Task: estimate the r2SCAN+U result for scheelite-type TbCrO4.
Answer: absolute value of eQV_zz/h at the oxygen nucleus 3.22 MHz and maximum oxygen nuclear quadrupole resonance (NQR) frequency 0.894 MHz

Task: estimate the DFT-r2SCAN result for orthorhombic NiInPaS3 in No. 63.
Answer: absolute value of eQV_zz/h at the indium nucleus 30.5 MHz and maximum indium nuclear quadrupole resonance (NQR) frequency 5.01 MHz

Task: estimate the r2SCAN+rVV10 result for rhombohedral RbLiTlBi in No. 160.
Answer: absolute value of eQV_zz/h at the bismuth nucleus 170 MHz and maximum bismuth nuclear quadrupole resonance (NQR) frequency 28.3 MHz

Task: estimate the DFT-r2SCAN result for tetragonal SrMnRhP2 in No. 119.
Answer: absolute value of eQV_zz/h at the manganese nucleus 12.6 MHz, maximum manganese nuclear quadrupole resonance (NQR) frequency 3.76 MHz, EFG V_zz (Rh) 4.26 ×10²¹ V/m², Rh-site field-gradient asymmetry parameter 0.46, EFG V_zz (P) -3.63 ×10²¹ V/m² and P-site field-gradient asymmetry parameter 0.88

Task: estimate the DFT-r2SCAN result for rhombohedral Sr2Ni2Zn15 in No. 166.
Answer: absolute value of eQV_zz/h at the nickel nucleus 6.29 MHz and maximum nickel nuclear quadrupole resonance (NQR) frequency 3.14 MHz

Task: estimate the DFT-r2SCAN result for tetragonal Zn2AuInS4 in No. 121.
Answer: absolute value of eQV_zz/h at the indium nucleus 110 MHz, maximum indium nuclear quadrupole resonance (NQR) frequency 18.4 MHz, EFG V_zz (S) 3.52 ×10²¹ V/m², S-site field-gradient asymmetry parameter 0.46, absolute value of eQV_zz/h at the sulfur nucleus 5.90 MHz and maximum sulfur nuclear quadrupole resonance (NQR) frequency 3.05 MHz

Task: estimate the DFT-r2SCAN result for tetragonal BaCu2As2 in No. 139.
Answer: absolute value of eQV_zz/h at the copper nucleus 3.39 MHz, maximum copper nuclear quadrupole resonance (NQR) frequency 1.69 MHz, EFG V_zz (As) 7.69 ×10²¹ V/m², As-site field-gradient asymmetry parameter 0.00, absolute value of eQV_zz/h at the arsenic nucleus 57.8 MHz and maximum arsenic nuclear quadrupole resonance (NQR) frequency 28.9 MHz

Q: What does DFT-r2SCAN give for tetragonal MgAg2Zn in No. 119?
A: The absolute value of eQV_zz/h at the zinc nucleus is 0.985 MHz and the maximum zinc nuclear quadrupole resonance (NQR) frequency is 0.296 MHz.

Task: estimate the r2SCAN+rVV10 result for orthorhombic K2GdCl5 in No. 62.
Answer: absolute value of eQV_zz/h at the gadolinium nucleus 235 MHz and maximum gadolinium nuclear quadrupole resonance (NQR) frequency 122 MHz

Q: What does DFT-r2SCAN give for cubic V6CoSi in No. 200?
A: The absolute value of eQV_zz/h at the cobalt nucleus is 8.05 MHz, the maximum cobalt nuclear quadrupole resonance (NQR) frequency is 1.63 MHz, the EFG V_zz (Si) is 0.09 ×10²¹ V/m² and the Si-site field-gradient asymmetry parameter is 0.27.

Task: estimate the DFT-r2SCAN result for orthorhombic KZnPO4 in No. 33.
Answer: absolute value of eQV_zz/h at the zinc nucleus 8.26 MHz, maximum zinc nuclear quadrupole resonance (NQR) frequency 2.40 MHz, EFG V_zz (P) -0.181 ×10²¹ V/m² and P-site field-gradient asymmetry parameter 0.84

Q: What does DFT-r2SCAN give for rhombohedral CaAu4InGa2 in No. 166?
A: The absolute value of eQV_zz/h at the indium nucleus is 41.1 MHz, the maximum indium nuclear quadrupole resonance (NQR) frequency is 6.84 MHz, the EFG V_zz (Ga) is 10.0 ×10²¹ V/m², the Ga-site field-gradient asymmetry parameter is 0.00, the absolute value of eQV_zz/h at the gallium nucleus is 41.5 MHz and the maximum gallium nuclear quadrupole resonance (NQR) frequency is 20.7 MHz.